{"compound": "NASICON-type calcium zirconium phosphate", "system": "mobile holes (h⁺)", "method": "HSE06+SOC", "remark": "The holes are so heavy that they may hop rather than move in bands, which the calculation assumes", "maximum power factor divided by relaxation time at room temperature [×10¹⁰ W/(m K² s)]": 3.5, "maximum power factor divided by relaxation time at 600 K [×10¹⁰ W/(m K² s)]": 4.0, "maximum power factor divided by relaxation time at 900 K [×10¹⁰ W/(m K² s)]": 4.2}
{"compound": "tetragonal Si₃C", "space_group": "P-4m2, no. 115", "system": "conduction electrons", "method": "r²SCAN+SOC", "remark": "The undoped crystal's own electrons and holes change the coefficient by 10 μV/K or more up to 10²⁰ per cm³ at 300 K, up to 10²⁰ at 600 K and up to 10²¹ at 900 K, and the second set's often at heavier doping and lower temperature too. Those values, of which some even have their sign reversed, hang on the overlap, and on giving electrons and holes the same relaxation time. r2SCAN can close a real gap. HSE06 gives these bands no gap", "maximum power factor divided by relaxation time at room temperature [×10¹⁰ W/(m K² s)]": 2.9, "maximum power factor divided by relaxation time at 600 K [×10¹⁰ W/(m K² s)]": 9.4, "maximum power factor divided by relaxation time at 900 K [×10¹⁰ W/(m K² s)]": 15}
{"compound": "orthorhombic Sr(OH)₂·H₂O", "space_group": "Pmc2₁, no. 26", "system": "mobile holes (h⁺)", "method": "r²SCAN+SOC", "maximum power factor divided by relaxation time at room temperature [×10¹⁰ W/(m K² s)]": 9.1, "maximum power factor divided by relaxation time at 600 K [×10¹⁰ W/(m K² s)]": 19, "maximum power factor divided by relaxation time at 900 K [×10¹⁰ W/(m K² s)]": 22}
{"compound": "monoclinic CaGeP₂O₈", "space_group": "C2/c, no. 15", "system": "conduction electrons", "method": "r²SCAN+SOC", "highest power factor normalised by the relaxation time at room temperature with a Seebeck coefficient of magnitude no less than 100 microvolts per K [×10¹⁰ W/(m K² s)]": 3.5, "highest power factor normalised by the relaxation time at 600 K with a Seebeck coefficient of magnitude no less than 100 microvolts per K [×10¹⁰ W/(m K² s)]": 17}
{"compound": "cubic AlGa₇As₈", "space_group": "F-43m, no. 216", "system": "conduction electrons", "method": "r²SCAN+SOC", "maximum power factor divided by relaxation time at room temperature [×10¹⁰ W/(m K² s)]": 7.1, "maximum power factor divided by relaxation time at 600 K [×10¹⁰ W/(m K² s)]": 24, "maximum power factor divided by relaxation time at 900 K [×10¹⁰ W/(m K² s)]": 54}
{"compound": "orthorhombic VBaN₂", "space_group": "Cmce, no. 64", "system": "mobile holes (h⁺)", "method": "r²SCAN+SOC", "remark": "The undoped crystal's own electrons and holes change the coefficient by 10 μV/K or more up to 10¹⁸ per cm³ at 300 K, up to 10²⁰ at 600 K and up to 10²¹ at 900 K, and the second set's often at heavier doping and lower temperature too. Those values, of which some even have their sign reversed, hang on the gap, and on giving electrons and holes the same relaxation time. r2SCAN usually makes a gap too narrow", "maximum power factor divided by relaxation time at room temperature [×10¹⁰ W/(m K² s)]": 4.6, "maximum power factor divided by relaxation time at 600 K [×10¹⁰ W/(m K² s)]": 10, "maximum power factor divided by relaxation time at 900 K [×10¹⁰ W/(m K² s)]": 8.9}
{"compound": "cubic dimagnesium silicide (Mg₂Si)", "space_group": "Fm-3m, no. 225", "system": "conduction electrons", "method": "HSE06+SOC", "highest power factor normalised by the relaxation time at room temperature with a Seebeck coefficient of magnitude no less than 100 microvolts per K [×10¹⁰ W/(m K² s)]": 7.7, "highest power factor normalised by the relaxation time at 600 K with a Seebeck coefficient of magnitude no less than 100 microvolts per K [×10¹⁰ W/(m K² s)]": 41}
{"compound": "rhombohedral cesium hexafluoroaurate(V) (CsAuF₆)", "space_group": "R-3, no. 148", "system": "conduction electrons", "method": "r²SCAN+SOC", "remark": "The electrons are so heavy that they may hop rather than move in bands, which the calculation assumes", "maximum power factor divided by relaxation time at room temperature [×10¹⁰ W/(m K² s)]": 11, "maximum power factor divided by relaxation time at 600 K [×10¹⁰ W/(m K² s)]": 7.7, "maximum power factor divided by relaxation time at 900 K [×10¹⁰ W/(m K² s)]": 5.5}
{"compound": "tetragonal AlInAg₂Se₄", "space_group": "I-4, no. 82", "system": "mobile holes (h⁺)", "method": "HSE06+SOC", "highest power factor normalised by the relaxation time at room temperature with a Seebeck coefficient of magnitude no less than 100 microvolts per K [×10¹⁰ W/(m K² s)]": 11}
{"compound": "monoclinic HgCu₂SiTeS₃", "space_group": "Cm, no. 8", "system": "conduction electrons", "method": "HSE06+SOC", "highest power factor normalised by the relaxation time at room temperature with a Seebeck coefficient of magnitude no less than 100 microvolts per K [×10¹⁰ W/(m K² s)]": 3.4, "highest power factor normalised by the relaxation time at 900 K with a Seebeck coefficient of magnitude no less than 100 microvolts per K [×10¹⁰ W/(m K² s)]": 22}
{"compound": "monoclinic Ti₃Pb₂O₈", "space_group": "C2/m, no. 12", "system": "mobile holes (h⁺)", "method": "HSE06+SOC", "maximum power factor divided by relaxation time at room temperature [×10¹⁰ W/(m K² s)]": 4.3, "maximum power factor divided by relaxation time at 600 K [×10¹⁰ W/(m K² s)]": 12, "maximum power factor divided by relaxation time at 900 K [×10¹⁰ W/(m K² s)]": 20}
{"compound": "trigonal Ca₂CN₂F₂", "space_group": "P-3m1, no. 164", "system": "conduction electrons", "method": "HSE06+SOC", "maximum power factor divided by relaxation time at room temperature [×10¹⁰ W/(m K² s)]": 3.8, "maximum power factor divided by relaxation time at 600 K [×10¹⁰ W/(m K² s)]": 11, "maximum power factor divided by relaxation time at 900 K [×10¹⁰ W/(m K² s)]": 18}